DFT results

formula; space group; method; remark; result
amorphous Si76B24 oxide; -; r²SCAN+rVV10; a learned potential made the glass; "harmonic specific heat at 100 K 0.271 J/(g K); harmonic specific heat at 150 K 0.421 J/(g K); harmonic specific heat at 200 K 0.550 J/(g K); harmonic specific heat at 250 K 0.661 J/(g K); harmonic specific heat at room temperature 0.757 J/(g K); harmonic specific heat at 400 K 0.906 J/(g K)"
C₄H₅N₃S; P2₁/c, no. 14; HSE06; -; "calculated E_g^dir 3.52 eV; calculated fundamental gap including spin–orbit effects 3.49 eV"